LaPt2Ga [Pnma]
functional: r2SCAN
magnitude of C_Q(Ga): 19.3 MHz
Ga NQR frequency ν_NQR (highest line): 10.9 MHz

TaMnRu₂ [P4/mmm]
functional: r2SCAN
magnitude of C_Q(Mn): 9.38 MHz
Mn NQR frequency ν_NQR (highest line): 2.81 MHz
zz component of the Ru electric-field-gradient tensor in its principal axis system: -4.85 ×10²¹ V/m²
η_Q(Ru): 0.10
magnitude of C_Q(Ru): 53.9 MHz
Ru NQR frequency ν_NQR (highest line): 16.1 MHz

Ca₂N₂F [C2/c]
functional: r2SCAN
magnitude of C_Q(N): 2.73 MHz
N NQR frequency ν_NQR (highest line): 2.20 MHz
zz component of the F electric-field-gradient tensor in its principal axis system: -1.51 ×10²¹ V/m²
η_Q(F): 0.25

Ce₂RuZn₄ [P4/nmm]
functional: r2SCAN
magnitude of C_Q(Zn): 11.6 MHz
Zn NQR frequency ν_NQR (highest line): 3.27 MHz

La2Ru4IrB4 [Fmmm]
functional: r2SCAN
magnitude of C_Q(B): 0.864 MHz
B NQR frequency ν_NQR (highest line): 0.439 MHz

NaScSn2F8 [P-1]
functional: r2SCAN+rVV10
magnitude of C_Q(Sc): 16.4 MHz
Sc NQR frequency ν_NQR (highest line): 3.26 MHz
zz component of the Sn electric-field-gradient tensor in its principal axis system: -22.1 ×10²¹ V/m²
η_Q(Sn): 0.02

NiCu [Pmmn]
functional: r2SCAN
magnitude of C_Q(Cu): 2.18 MHz
Cu NQR frequency ν_NQR (highest line): 1.09 MHz

Ta2Rh9Cu [P4/mmm]
functional: r2SCAN
magnitude of C_Q(Cu): 3.39 MHz
Cu NQR frequency ν_NQR (highest line): 1.69 MHz

C12H10Br2N2 [P21/c]
functional: r2SCAN+rVV10
magnitude of C_Q(Br): 528 MHz
Br NQR frequency ν_NQR (highest line): 264 MHz

Tm4O4(BO3)Cl [P21/c]
functional: r2SCAN
magnitude of C_Q(Cl): 7.23 MHz
Cl NQR frequency ν_NQR (highest line): 3.68 MHz

La₂Zn₄InSi₃ [P-4m2]
functional: r2SCAN
magnitude of C_Q(In): 297 MHz
In NQR frequency ν_NQR (highest line): 49.6 MHz

Pt₃CuAl [Cmcm]
functional: r2SCAN
magnitude of C_Q(Al): 2.86 MHz
Al NQR frequency ν_NQR (highest line): 0.858 MHz

CsIn₂Bi₂ [I4/mmm]
functional: r2SCAN+rVV10
magnitude of C_Q(In): 53.2 MHz
In NQR frequency ν_NQR (highest line): 8.86 MHz
zz component of the Bi electric-field-gradient tensor in its principal axis system: -5.20 ×10²¹ V/m²
η_Q(Bi): 0.00
magnitude of C_Q(Bi): 53.1 MHz
Bi NQR frequency ν_NQR (highest line): 8.85 MHz

Gd₆H₂C₃O [C2/m]
functional: r2SCAN
magnitude of C_Q(O): 0.693 MHz
O NQR frequency ν_NQR (highest line): 0.207 MHz

La₂MgCo₅B₂ [P4/mbm]
functional: r2SCAN
magnitude of C_Q(Mg): 2.16 MHz
Mg NQR frequency ν_NQR (highest line): 0.627 MHz
zz component of the B electric-field-gradient tensor in its principal axis system: 0.34 ×10²¹ V/m²
η_Q(B): 0.33
magnitude of C_Q(B): 0.339 MHz
B NQR frequency ν_NQR (highest line): 0.172 MHz

La₂SbS [R-3m]
functional: r2SCAN+rVV10
magnitude of C_Q(Sb): 23.6 MHz
Sb NQR frequency ν_NQR (highest line): 7.07 MHz
zz component of the S electric-field-gradient tensor in its principal axis system: -1.21 ×10²¹ V/m²
η_Q(S): 0.00
magnitude of C_Q(S): 2.03 MHz
S NQR frequency ν_NQR (highest line): 1.01 MHz